Task: estimate the r2SCAN+rVV10 result for WTe2 [P-6m2, No. 187] (absolute temperature 300 K).
Answer: median v_g of heat-carrying phonons along the κ_max direction 1.8 km/s and median relaxation time of heat-carrying phonons along the highest-κ direction 59 ps

Task: estimate the DFT-r2SCAN result for Ga4SiO8 [C2/m] (at 600 K).
Answer: median v_g of heat-carrying phonons along the κ_max direction 3.0 km/s and median relaxation time of heat-carrying phonons along the highest-κ direction 2.5 ps

Task: estimate the DFT-r2SCAN result for CaGeIrO6 [P-31c, No. 163] (absolute temperature 600 K).
Answer: median v_g of heat-carrying phonons along the κ_max direction 2.6 km/s and median relaxation time of heat-carrying phonons along the highest-κ direction 6.0 ps

Q: What does DFT-r2SCAN give for CsPr(SO4)2 [Pnna, No. 52] (absolute temperature 300 K)?
A: The median group velocity of heat-carrying phonons along the direction of lowest thermal conductivity is 1.4 km/s and the median relaxation time τ of the heat carriers in the most thermally resistive direction is 6.5 ps.

Q: What does r2SCAN+rVV10 give for GaGeS [R-3m] (at 300 K)?
A: The median v_g of heat-carrying phonons along the κ_max direction is 1.9 km/s and the median relaxation time of heat-carrying phonons along the highest-κ direction is 28 ps.

Q: What does r2SCAN+U give for Cs2LiMnO4 [Cmc21] (at 300 K)?
A: The median group velocity of heat-carrying phonons along the direction of lowest thermal conductivity is 1.2 km/s and the median relaxation time τ of the heat carriers in the most thermally resistive direction is 8.2 ps.

Q: What does DFT-r2SCAN give for hollandite-type BaRu6O12 (absolute temperature 300 K)?
A: The median v_g of heat-carrying phonons along the κ_max direction is 1.9 km/s and the median relaxation time of heat-carrying phonons along the highest-κ direction is 6.7 ps.

Q: What does DFT-r2SCAN give for FePt3O8 [P63mc] (at 300 K)?
A: The median group velocity of heat-carrying phonons along the direction of lowest thermal conductivity is 1.7 km/s and the median relaxation time τ of the heat carriers in the most thermally resistive direction is 70 ps.

Q: What does DFT-r2SCAN give for TmCuB5O10 [Ibam, No. 72] (absolute temperature 600 K)?
A: The median v_g of heat-carrying phonons along the κ_max direction is 2.9 km/s and the median relaxation time of heat-carrying phonons along the highest-κ direction is 0.92 ps.

Task: estimate the r2SCAN+rVV10 result for PaS2I [Pmmn, No. 59] (absolute temperature 300 K).
Answer: median group velocity of heat-carrying phonons along the direction of lowest thermal conductivity 0.87 km/s and median relaxation time τ of the heat carriers in the most thermally resistive direction 25 ps

Q: What does r2SCAN+rVV10 give for CsPt2Se3 [R-3m, No. 166] (absolute temperature 300 K)?
A: The median group velocity of heat-carrying phonons along the direction of lowest thermal conductivity is 0.90 km/s and the median relaxation time τ of the heat carriers in the most thermally resistive direction is 38 ps.

Q: What does DFT-r2SCAN give for KScH2As2O8 [C2/c] (at 300 K)?
A: The median group velocity v_g of the heat carriers is 1.8 km/s.

Task: estimate the DFT-r2SCAN result for TeO2 [C2, No. 5] (absolute temperature 300 K).
Answer: median v_g of heat-carrying phonons along the κ_max direction 1.7 km/s and median relaxation time of heat-carrying phonons along the highest-κ direction 1.1 ps

Q: What does DFT-r2SCAN give for Ca2Sc2Si2O [I4/mmm, No. 139] (absolute temperature 600 K)?
A: The median group velocity of heat-carrying phonons along the direction of lowest thermal conductivity is 2.7 km/s and the median relaxation time τ of the heat carriers in the most thermally resistive direction is 8.5 ps.

Q: What does r2SCAN+rVV10 give for AuS [C2/m, No. 12] (absolute temperature 600 K)?
A: The median v_g of heat-carrying phonons along the κ_max direction is 2.4 km/s and the median relaxation time of heat-carrying phonons along the highest-κ direction is 9.3 ps.

Q: What does r2SCAN+U give for SrMnSeO6 [P312] (at 300 K)?
A: The median v_g of heat-carrying phonons along the κ_max direction is 2.4 km/s and the median relaxation time of heat-carrying phonons along the highest-κ direction is 10 ps.

Task: estimate the r2SCAN+U result for BaNi2(PO4)2 [R-3, No. 148] (absolute temperature 300 K).
Answer: median v_g of heat-carrying phonons along the κ_max direction 2.3 km/s and median relaxation time of heat-carrying phonons along the highest-κ direction 5.9 ps

Q: What does r2SCAN+rVV10 give for InSbSe [Pm, No. 6] (absolute temperature 600 K)?
A: The median v_g of heat-carrying phonons along the κ_max direction is 1.2 km/s and the median relaxation time of heat-carrying phonons along the highest-κ direction is 10 ps.

Q: What does r2SCAN+U give for MgNiCo3O8 [R-3m, No. 166] (absolute temperature 300 K)?
A: The median group velocity of heat-carrying phonons along the direction of lowest thermal conductivity is 2.5 km/s and the median relaxation time τ of the heat carriers in the most thermally resistive direction is 20 ps.

Task: estimate the DFT-r2SCAN result for In2(HPO3)3 [P6_3/m, No. 176] (absolute temperature 300 K).
Answer: median group velocity of heat-carrying phonons along the direction of lowest thermal conductivity 1.3 km/s

Q: What does r2SCAN+rVV10 give for Ba2MgP2 [Cmc2_1, No. 36] (absolute temperature 300 K)?
A: The median v_g of heat-carrying phonons along the κ_max direction is 1.7 km/s and the median relaxation time of heat-carrying phonons along the highest-κ direction is 16 ps.

Q: What does DFT-r2SCAN give for BiPt3O8 [P6_3mc, No. 186] (absolute temperature 300 K)?
A: The median v_g of heat-carrying phonons along the κ_max direction is 2.0 km/s and the median relaxation time of heat-carrying phonons along the highest-κ direction is 35 ps.

Task: estimate the DFT-r2SCAN result for RbCr5Se8 [C2/m, No. 12] (absolute temperature 300 K).
Answer: median v_g of heat-carrying phonons along the κ_max direction 1.5 km/s and median relaxation time of heat-carrying phonons along the highest-κ direction 5.2 ps

Q: What does DFT-r2SCAN give for SrVO3Cl [Pnma, No. 62] (absolute temperature 600 K)?
A: The median group velocity of heat-carrying phonons along the direction of lowest thermal conductivity is 1.9 km/s and the median relaxation time τ of the heat carriers in the most thermally resistive direction is 1.7 ps.